First-principles data

## Nd$_2$MnIr$_2$ (space group C2/m)
PBEsol+DMFT results
largest long-lived d-shell local moment in the paramagnetic state: 3.490 μ_B
maximum instantaneous local moment of a d shell: 3.663 μ_B

## CoNiCuSn2 (space group P3m1)
PBEsol+DMFT results
largest long-lived d-shell local moment in the paramagnetic state: 0.235 μ_B
maximum instantaneous local moment of a d shell: 1.393 μ_B
quasiparticle mass enhancement: 1.357

## Mn$_3$NiAl$_4$ (space group Pmmm)
PBEsol+DMFT results
largest long-lived d-shell local moment in the paramagnetic state: 2.762 μ_B
maximum instantaneous local moment of a d shell: 3.080 μ_B

## Mn$_2$CrSi (space group I4/mmm)
PBEsol+DMFT results
largest long-lived d-shell local moment in the paramagnetic state: 1.600 μ_B
maximum instantaneous local moment of a d shell: 2.385 μ_B
quasiparticle mass enhancement: 2.623